| Compound | Symmetry | Case | Theory | Remark | Result |
|---|---|---|---|---|---|
| AgCoF4(010) | No. 65 | 3.6 Å thin film | r2SCAN meta-GGA | not the ground state | magnetization M 0.67 Bohr magnetons per atom |
| ThSnTe3 | P21/m | - | r²SCAN+rVV10 | - | hole effective mass along [010] 0.47 m_e; mh at 5° to the (100) plane normal 0.63 m_e; mh at 5° to [001] 0.92 m_e |
| KOsAlH6 | P312 | - | MACE-MPA-0 (machine-learned potential) | - | min. optical phonon freq. at Γ (imag. as negative) 50.50 1/cm |
| SrSn5Te6 | No. 12 | - | r²SCAN+rVV10 | - | shear elastic modulus 26.2 GPa; Young's modulus 65.6 GPa; Poisson's ratio σ 0.25; theoretical density 6.10 g/cm^3; bulk modulus B 44.4 GPa; universal anisotropy 3.1 |